{"formula": "B2 ScRu", "xc": "G0W0 from r2SCAN", "hot-electron lifetime at 2 eV (G0W0) [fs]": 9.7, "electron λ_inel (2 eV, G₀W₀) [nm]": 4.4, "electron λ_inel (5 eV, G₀W₀) [nm]": 1.1, "G0W0 quasiparticle lifetime of holes 2 eV below the Fermi level [fs]": 3.1, "inelastic scattering length of holes at 2 eV in the G0W0 approximation [nm]": 0.9}
{"formula": "BaGe5", "sg": "Imma, no. 74", "xc": "G0W0 from r2SCAN", "hot-electron lifetime at 2 eV (G0W0) [fs]": 14.2, "electron λ_inel (2 eV, G₀W₀) [nm]": 7.2, "electron λ_inel (5 eV, G₀W₀) [nm]": 1.3, "G0W0 quasiparticle lifetime of holes 2 eV below the Fermi level [fs]": 9.5, "inelastic scattering length of holes at 2 eV in the G0W0 approximation [nm]": 4.0}
{"formula": "ScHf3N4", "sg": "Pm-3m, no. 221", "xc": "G0W0 from r2SCAN", "hot-electron lifetime at 2 eV (G0W0) [fs]": 6.9, "electron λ_inel (2 eV, G₀W₀) [nm]": 6.0, "electron λ_inel (5 eV, G₀W₀) [nm]": 1.1, "G0W0 quasiparticle lifetime of holes 2 eV below the Fermi level [fs]": 6.9, "inelastic scattering length of holes at 2 eV in the G0W0 approximation [nm]": 6.56}
{"formula": "Cs2BaIr", "sg": "Cmcm, no. 63", "case": "start: r²SCAN", "xc": "G0W0 from r2SCAN", "hot-electron lifetime at 2 eV (G0W0) [fs]": 1.9, "electron λ_inel (2 eV, G₀W₀) [nm]": 0.4, "G0W0 quasiparticle lifetime of holes 2 eV below the Fermi level [fs]": 2.6, "inelastic scattering length of holes at 2 eV in the G0W0 approximation [nm]": 0.3, "electron λ_inel (5 eV, G₀W₀) [nm]": 0.3}
{"formula": "Li5ZnTl", "sg": "R3m, no. 160", "xc": "G0W0 from r2SCAN", "hot-electron lifetime at 2 eV (G0W0) [fs]": 3.9, "electron λ_inel (2 eV, G₀W₀) [nm]": 3.6, "electron λ_inel (5 eV, G₀W₀) [nm]": 1.23, "G0W0 quasiparticle lifetime of holes 2 eV below the Fermi level [fs]": 1.9, "inelastic scattering length of holes at 2 eV in the G0W0 approximation [nm]": 0.9}
{"formula": "Sr4GaSn3", "sg": "Pmm2, no. 25", "xc": "G0W0 from r2SCAN", "hot-electron lifetime at 2 eV (G0W0) [fs]": 5.4, "electron λ_inel (2 eV, G₀W₀) [nm]": 2.5, "electron λ_inel (5 eV, G₀W₀) [nm]": 0.7, "G0W0 quasiparticle lifetime of holes 2 eV below the Fermi level [fs]": 3.2, "inelastic scattering length of holes at 2 eV in the G0W0 approximation [nm]": 1.2}
{"formula": "CaCu4In", "sg": "F-43m, no. 216", "xc": "G0W0 from r2SCAN", "hot-electron lifetime at 2 eV (G0W0) [fs]": 19.0, "electron λ_inel (2 eV, G₀W₀) [nm]": 8.9, "electron λ_inel (5 eV, G₀W₀) [nm]": 1.93, "G0W0 quasiparticle lifetime of holes 2 eV below the Fermi level [fs]": 10.7, "inelastic scattering length of holes at 2 eV in the G0W0 approximation [nm]": 1.3}
{"formula": "Ti4C3S", "sg": "P6_3/mmc, no. 194", "xc": "G0W0 from r2SCAN", "hot-electron lifetime at 2 eV (G0W0) [fs]": 6.0, "electron λ_inel (2 eV, G₀W₀) [nm]": 1.5, "electron λ_inel (5 eV, G₀W₀) [nm]": 0.4, "G0W0 quasiparticle lifetime of holes 2 eV below the Fermi level [fs]": 15.9, "inelastic scattering length of holes at 2 eV in the G0W0 approximation [nm]": 6.1}
{"formula": "VCoB3", "sg": "Cmcm, no. 63", "xc": "G0W0 from r2SCAN", "hot-electron lifetime at 2 eV (G0W0) [fs]": 4.8, "electron λ_inel (2 eV, G₀W₀) [nm]": 1.3, "electron λ_inel (5 eV, G₀W₀) [nm]": 0.7, "G0W0 quasiparticle lifetime of holes 2 eV below the Fermi level [fs]": 4.5, "inelastic scattering length of holes at 2 eV in the G0W0 approximation [nm]": 1.2}
{"formula": "HfTaC2", "sg": "I4_1/amd, no. 141", "xc": "G0W0 from r2SCAN", "hot-electron lifetime at 2 eV (G0W0) [fs]": 11.3, "electron λ_inel (2 eV, G₀W₀) [nm]": 8.4, "electron λ_inel (5 eV, G₀W₀) [nm]": 1.2, "G0W0 quasiparticle lifetime of holes 2 eV below the Fermi level [fs]": 16.6, "inelastic scattering length of holes at 2 eV in the G0W0 approximation [nm]": 12.3}
{"formula": "Ti3Cu", "sg": "Pm-3n, no. 223", "case": "start: r²SCAN", "xc": "G0W0 from r2SCAN", "hot-electron lifetime at 2 eV (G0W0) [fs]": 3.2, "electron λ_inel (2 eV, G₀W₀) [nm]": 1.0, "G0W0 quasiparticle lifetime of holes 2 eV below the Fermi level [fs]": 2.2, "inelastic scattering length of holes at 2 eV in the G0W0 approximation [nm]": 0.7, "electron λ_inel (5 eV, G₀W₀) [nm]": 0.3}
{"formula": "CsCd", "sg": "P-1, no. 2", "xc": "G0W0 from r2SCAN", "hot-electron lifetime at 2 eV (G0W0) [fs]": 2.83, "electron λ_inel (2 eV, G₀W₀) [nm]": 0.7, "electron λ_inel (5 eV, G₀W₀) [nm]": 0.3, "G0W0 quasiparticle lifetime of holes 2 eV below the Fermi level [fs]": 2.0, "inelastic scattering length of holes at 2 eV in the G0W0 approximation [nm]": 1.3}
{"formula": "NiAs-type scandium monotelluride", "xc": "G0W0 from r2SCAN", "hot-electron lifetime at 2 eV (G0W0) [fs]": 1.5, "electron λ_inel (2 eV, G₀W₀) [nm]": 0.4, "electron λ_inel (5 eV, G₀W₀) [nm]": 0.6, "G0W0 quasiparticle lifetime of holes 2 eV below the Fermi level [fs]": 15.9, "inelastic scattering length of holes at 2 eV in the G0W0 approximation [nm]": 7.4}